Fe7Ir (Im-3m) / r2SCAN meta-GGA / distance to the convex hull: 0.0 meV per atom / E_coh: 5.07 eV atom⁻¹ / density of states at the Fermi level: 0.72 per eV per atom / γ_band: 13.52 mJ/(mol K²) / ρ: 9.89 g/cm^3 / heat of formation with spin-orbit effects included: -0.097 eV atom⁻¹
gold germanide (Au2Ge) (Pbcn) / r2SCAN meta-GGA / distance to the convex hull: 129 meV per atom / E_coh: 3.45 eV atom⁻¹ / density of states at the Fermi level: 0.33 per eV per atom / γ_band: 2.34 mJ/(mol K²) / ρ: 13.67 g/cm^3 / heat of formation with spin-orbit effects included: 0.126 eV atom⁻¹
FeCoNi6 intermetallic (P4/mmm) / r2SCAN meta-GGA / distance to the convex hull: 18 meV per atom / E_coh: 4.72 eV atom⁻¹ / density of states at the Fermi level: 0.91 per eV per atom / γ_band: 17.12 mJ/(mol K²) / ρ: 9.00 g/cm^3
LaAgGa2 intermetallic (Cmcm) / r2SCAN meta-GGA / distance to the convex hull: 75 meV per atom / E_coh: 3.66 eV atom⁻¹ / density of states at the Fermi level: 0.45 per eV per atom / γ_band: 4.28 mJ/(mol K²) / ρ: 7.49 g/cm^3
Y3PtNi2 intermetallic (P4/mmm) / PBEsol+DMFT / Sommerfeld coefficient: 10.170 mJ/(mol K²)
Ag3Al intermetallic (Pmmn) / r2SCAN meta-GGA / distance to the convex hull: 29 meV per atom / E_coh: 3.08 eV atom⁻¹ / density of states at the Fermi level: 0.30 per eV per atom / γ_band: 2.84 mJ/(mol K²) / ρ: 8.75 g/cm^3; vs experiment: Ag3Al (Mn type (cP20), P4332): density 8.7 g/cm³
NbCu2 intermetallic (P63/mmc) / PBEsol+DMFT / Sommerfeld coefficient: 10.116 mJ/(mol K²)
Ca3Pd2 intermetallic (R-3) / r2SCAN meta-GGA / entropy of lattice vibrations at 50 K: 30.0 J/(mol K) / entropy of lattice vibrations at 100 K: 82.5 J/(mol K) / entropy of lattice vibrations at 200 K: 156.5 J/(mol K) / entropy of lattice vibrations at 298 K: 204.0 J/(mol K) / entropy of lattice vibrations at 600 K: 289.5 J/(mol K) / entropy of lattice vibrations at 1000 K: 353.0 J/(mol K)
Cr3RuRh2 intermetallic (P4/mmm) / r2SCAN meta-GGA / distance to the convex hull: 66 meV per atom / E_coh: 4.64 eV atom⁻¹ / density of states at the Fermi level: 1.08 per eV per atom / γ_band: 15.36 mJ/(mol K²) / ρ: 9.48 g/cm^3
Mg4CuAu (I422) / r2SCAN meta-GGA / distance to the convex hull: 39 meV per atom / E_coh: 2.65 eV atom⁻¹ / density of states at the Fermi level: 0.34 per eV per atom / γ_band: 4.80 mJ/(mol K²) / ρ: 5.25 g/cm^3 / heat of formation with spin-orbit effects included: -0.298 eV atom⁻¹
ordered Pd3In0.25Ga0.75 (P4/mmm) / r2SCAN meta-GGA / distance to the convex hull: 56 meV per atom / E_coh: 4.21 eV atom⁻¹ / density of states at the Fermi level: 0.78 per eV per atom / γ_band: 7.32 mJ/(mol K²) / ρ: 11.08 g/cm^3
Y2Cu4Zn3Al intermetallic (P-4m2) / r2SCAN meta-GGA / distance to the convex hull: 72 meV per atom / E_coh: 3.49 eV atom⁻¹ / density of states at the Fermi level: 0.52 per eV per atom / γ_band: 12.2 mJ/(mol K²) / ρ: 6.50 g/cm^3